First-principles data

LaAuO (space group P4/nmm, tetragonal)
functional: SevenNet-l3i5+D3(BJ) (machine-learned potential)
unit cell volume (Z = 2): 120.7 Å³

fluorite-type PtGa2
functional: DFT-PBE
unit cell volume: 217.0 Å³
number of formula units Z: 4

Sr3Ta3Ni4 (space group Cmcm, orthorhombic)
functional: DFT (r2SCAN)
unit cell volume: 4334 Å³
number of formula units Z: 16

Mn4WN5 (space group P63/mmc)
functional: DFT (r2SCAN)
unit cell volume (Z = 2): 191.0 Å³

Cs2Bi6O3S6Cl2 (space group C2/m, monoclinic)
functional: r2SCAN+rVV10
unit cell volume: 1883 Å³
number of formula units Z: 4

copper aluminum diselenide (space group P3m1, trigonal)
functional: HSEsol
unit cell volume: 85.96 Å³
number of atoms in the cell: 4

PbGa2SiS6 (space group P1, triclinic)
functional: r2SCAN+rVV10
unit cell volume: 226.4 Å³
number of formula units Z: 1
volume per atom: 22.64 Å³

LaY2Pt2 (space group P4/mbm)
functional: DFT (r2SCAN)
unit cell volume (Z = 2): 246.7 Å³